Task: estimate the rev-vdW-DF2 result for Mo2SSe3 (P1).
Answer: E_form -0.63 eV per atom

Q: What does DFT-r2SCAN give for MgMnPd (P4/mmm)?
A: The K0 is 79 GPa.

Task: estimate the DFT-r2SCAN result for BaPt3P (P4/nmm).
Answer: Ba 5d PDOS at EF (states/eV/Ba atom) 0.13, Pt 5d PDOS at EF (states/eV/Pt atom) 0.44 and P 3p PDOS at EF (states/eV/P atom) 0.58

Task: estimate the mBEEF result for InAlSb2 (P-4m2) (+2% biaxial strain in the (001) plane, other dimensions held).
Answer: strain-induced change in total energy 7.849 meV per atom and mean biaxial stress (tension positive) 1.928 GPa

Q: What does DFT-r2SCAN give for LaRhIr2Ga4 (R-3m)?
A: The (ρλ)_max (worst transport axis) is 50.2 ×10⁻¹⁶ Ω m².

Task: estimate the r2SCAN+rVV10 shifted to the HSE06 gap result for Cs2PdH4 (P42/mnm).
Answer: index of refraction at 589 nm for light polarized perpendicular to the c-axis 1.79 and c-axis refractive index at 589 nm 1.81

Task: estimate the MACE-MPA-0 (machine-learned potential) result for Sc3Mn2Zn (P4/mmm).
Answer: average volume per atom 18.2 Å³ per atom

Task: estimate the DFT-r2SCAN result for IrPd3 (I4/mmm).
Answer: average interband dielectric loss factor ε″ over the 800–2500 nm band 95

Task: estimate the DFT-HSE06 result for KAgFeCl5 (C2/c).
Answer: calculated energy gap 1.81 eV

Task: estimate the r2SCAN+rVV10 result for Li2CrNb2S6 (P-3m1).
Answer: crystal density 4.04 g/cc, energy above the convex hull of competing phases 20 meV per atom, cohesive energy Ec 4.91 eV per atom and total DOS at the Fermi energy 0.25 per eV per atom

Q: What does r2SCAN+rVV10 give for C36H34CoN2O6 (P-1)?
A: The average volume per atom is 9.4 Å³ per atom.

Task: estimate the HSE06 + SOC result for electrons in YAlS3 (Pnma).
Answer: thermoelectric power at 300 K and a carrier density of 1e+18 cm⁻³ -605 μV/K, thermoelectric power at 300 K and a carrier density of 1e+19 cm⁻³ -408 μV/K, thermoelectric power at 300 K and a carrier density of 1e+20 cm⁻³ -222 μV/K and thermoelectric power at 300 K and a carrier density of 1e+21 cm⁻³ -83 μV/K

Q: What does DFT-PBEsol give for a (11-20) slab of BiGaO3 (R-3) (7.8 Å thick film)?
A: The surface electron affinity (EA) is 3.41 eV.

Q: What does HSE06 + SOC give for Al0.4375Ga0.5625As/GaAs0.875Sb0.125 on GaAs(001)?
A: The conduction-band offset (GaAs0.875Sb0.125 minus Al0.4375Ga0.5625As) is -0.391 eV, the valence-band offset (Al0.4375Ga0.5625As minus GaAs0.875Sb0.125) is -0.467 eV, the calculated energy gap of Al0.4375Ga0.5625As is 1.916 eV and the calculated energy gap of GaAs0.875Sb0.125 is 1.057 eV.

Q: What does r2SCAN+rVV10 give for Cr at the Si position in Fe3Si (Fm-3m) (1 out of 8) (remark: doubtful)?
A: The near-Fermi-level density of states (DOS, window half-width ≈ 0.4 eV) is 0.742 states/eV per atom, the near-EF spin polarization is -41.94 %, the net magnetic moment of the simulation cell (spin only) is 51.31 Bohr magnetons and the maximum atom-resolved spin moment is 2.711 Bohr magnetons.

Task: estimate the r2SCAN+rVV10 result for C5H12CuIN2S (P-1).
Answer: N 2p PDOS per atom integrated over occupied states 3.1, occupied N 2p band centre relative to the VBM -6.27 eV, H 1s PDOS per atom integrated over occupied states 0.6, occupied H 1s band centre relative to the VBM -6.82 eV, Cu 3d PDOS per atom integrated over occupied states 9.8 and occupied Cu 3d band centre relative to the VBM -1.34 eV

Task: estimate the vdW-DF2 result for zinc-blende BP (F-43m).
Answer: stiffness matrix element C33 326 GPa, stiffness matrix element C44 176 GPa and stiffness matrix element C66 176 GPa
As measured, it has a C44 of 160 GPa (293 K).

Q: What does DFT-r2SCAN give for MgSc2Ta3N6 (C2/m)?
A: The spectral extent of optical hyperbolicity is 0.31 eV and the average interband dielectric loss factor ε″ over the 800–2500 nm band is 29.

Task: estimate the r2SCAN+rVV10 result for ErCo(CN)6·4H2O (Cmcm).
Answer: K0 45 GPa

Q: What does DFT-r2SCAN give for Sr6Ag2Zn (Fmmm)?
A: The modulus of elasticity in shear is 12.0 GPa, the Young's modulus is 30.2 GPa, the ν is 0.25, the crystal density is 3.95 g/cc, the bulk modulus is 20.2 GPa and the universal anisotropy index A^U is 0.15.

Task: estimate the r2SCAN with hybrid band edges result for a gallium antimonide channel with an a-HfO2 dielectric (remark: a learned potential made the glass; this method failed its lab check).
Answer: conduction band offset (HfO2 minus GaSb) 2.408 eV and valence band offset (barrier for holes from GaSb into HfO2) 3.308 eV

Task: estimate the r2SCAN + SOC result for Sr4Bi2S (Cmce) (remark: The undoped crystal's own electrons and holes change the coefficient by 10 μV/K or more up to 10¹⁸ per cm³ at 900 K, and the second set's often at heavier doping and lower temperature too. Those values hang on the gap, and on giving electrons and holes the same relaxation time. r2SCAN usually makes a gap too narrow. HSE06 gives these bands a gap of 0.62 eV).
Answer: undoped electrical conductivity over relaxation time at 600 K 0.0040 ×10¹⁸ per Ω m s and undoped electrical conductivity over relaxation time at 900 K 0.061 ×10¹⁸ per Ω m s

Q: What does DFT-PBEsol give for PdNiSn4 (P4/mmm) (under uniaxial strain of +2.25% in the [001] direction, other dimensions fixed)?
A: The calculated energy gap is 0.00 eV.

Q: What does DFT-r2SCAN give for a (001) slab of KDy(CO3)2 (C2/c) (outermost layer O, subsurface O and O) (remark: 4f levels left out)?
A: The calculated surface band gap is 4.78 eV.

Task: estimate the DFT-r2SCAN result for ScHfNi4Ga2 (P-6m2).
Answer: absolute value of eQV_zz/h at the hafnium nucleus 980 MHz, highest nuclear quadrupole resonance frequency of hafnium 210 MHz, EFG Vzz (Ga) 10.9 ×10²¹ V/m², EFG asymmetry parameter η at the Ga site 0.00, absolute value of eQV_zz/h at the gallium nucleus 45.1 MHz and highest nuclear quadrupole resonance frequency of gallium 22.6 MHz

Q: What does HSEsol give for Al2SbAs (I-42d)?
A: The high-frequency relative permittivity is 9.28, the minimum optical phonon frequency at q = 0 is 81 1/cm and the frequency of the highest optical mode at the Γ point (LO–TO splitting included) is 378 1/cm.

Q: What does r2SCAN+U give for GdCu(SeO3)2Cl (P-1)?
A: The energy above the ground-state hull is 1 meV per atom and the crystal density is 5.01 g/cc.

Q: What does DFT-r2SCAN give for LaAlH6 (R-3m)?
A: The K0 is 69 GPa.

Q: What does r2SCAN+rVV10 with HSE06 band edges give for interstitial H in BaAu2SnS4 (C2221)?
A: The no. of unpaired electrons for defect charge +1 is 0.00, the no. of unpaired electrons for defect charge 0 is 1 and the no. of unpaired electrons for defect charge -1 is 0.00.

Q: What does DFT-HSE06 give for CaZn3(CO3)4 (R32)?
A: The calculated energy gap is 6.00 eV.

Q: What does r2SCAN with HSE06 band edges give for F at the O position in Ba4AgAuO6 (Cmcm) (Wyckoff position 8g (0.16, 0.4, 0.25)) (remark: further charges may be stable)?
A: The no. of unpaired electrons for defect charge +1 is 0.00 and the no. of unpaired electrons for defect charge 0 is 1.

Task: estimate the r2SCAN+rVV10 result for Sr3Pa2PuAs6 (C2/m).
Answer: minimum Pa–As interatomic distance 2.88 Å, minimum Pu–As interatomic distance 2.97 Å and minimum Sr–As interatomic distance 3.10 Å